{"formula": "TiSnTaSe6", "sg": "P3m1", "xc": "r2SCAN+D3(BJ)", "lowest optical phonon frequency at Γ (imaginary shown as negative) [cm⁻¹]": 19.40}
{"formula": "CNH₆F", "sg": "R3m", "case": "biaxially strained by +1.5% in the (0001) plane", "xc": "PET-OMAD-S+D3(BJ) (machine-learned potential)", "lowest optical phonon frequency at Γ (imaginary shown as negative) [cm⁻¹]": 131.3}
{"formula": "alpha-GaAgO₂", "case": "+1% [112̄0] uniaxial strain", "xc": "PET-OMAD-S (machine-learned potential)", "lowest optical phonon frequency at Γ (imaginary shown as negative) [cm⁻¹]": 79.86}
{"formula": "wurtzite GaN", "sg": "P63mc", "case": "+3% biaxial strain in the (10-10) plane", "xc": "Tersoff (force field)", "lowest optical phonon frequency at Γ (imaginary shown as negative) [cm⁻¹]": 154.7}